Computed values

| compound | symmetry | functional | formation energy from the elements [eV per atom] |
|---|---|---|---|
| BaTl2Te4 | P4/nbm, #125 | r2SCAN+D3(BJ)-ATM | -0.71 |
| Y2BiSe | R-3m, #166 | r2SCAN+rVV10 | -1.57 |